Computed values

Formula, Space group, Method, Result
AlAs₂In₄N₃, "R3m, no. 160", revPBE, unit cell volume (hexagonal axes) 609.1 Å³; number of atoms in the cell 30
BTi₂, "R3m, no. 160", r²SCAN, cell volume (hexagonal axes) 238.6 Å³; number of atoms in the cell 18
CCuS₂Ta₂, "P3m1, no. 156", GGA-PBEsol, cell volume (Z = 1) 85.33 Å³
AsC₂SeV₄, "P-6m2, no. 187", r²SCAN, unit cell volume (8 atoms) 95.77 Å³
CaLa₃Te₄, "Cmmm, no. 65", r²SCAN+rVV10, unit-cell volume 532.0 Å³; number of atoms in the cell 16
Cl₂·2H₂O, "Cm, no. 8", r²SCAN+D4, unit cell volume 239.8 Å³; number of atoms in the cell 16
Hf2CoSi2, C2/m, r²SCAN, unit-cell volume (Z = 4) 306.1 Å³
Mn₂O₁₂S₃, "P-1, no. 2", r²SCAN+U+rVV10, unit cell volume 428.4 Å³; number of atoms in the cell 34
LaOSe₂Tl, "Aem2, no. 39", r²SCAN, unit cell volume 475.5 Å³; number of atoms in the cell 20; volume per atom 23.77 Å³
AsP₂SbSi₂Zn₂, "P1, no. 1", r²SCAN, conventional cell volume 171.6 Å³; number of formula units Z 1
CsNaCdO2, C2/m, GGA-PBEsol, volume of the unit cell (20 atoms) 383.3 Å³
Al₃CuLa₄O₁₂, "P2₁/c, no. 14", r²SCAN, cell volume (Z = 2) 442.4 Å³; volume per atom 11.06 Å³
ordered Ga₀.₈₇₅Al₀.₁₂₅P, "P-4m2, no. 115", GGA-PBEsol, unit cell volume 322.5 Å³; number of atoms in the cell 16; volume per atom 20.16 Å³
fluorite-type Br₂Sr, -, HSE, unit cell volume 408.3 Å³; number of atoms in the cell 12; volume per atom 34.03 Å³
YInAlN3, P3m1, GGA-PBEsol, unit cell volume 70.43 Å³; number of formula units Z 1
Cu₂O₅Ti₂, "C2/m, no. 12", r²SCAN, unit cell volume 525.6 Å³; number of formula units Z 4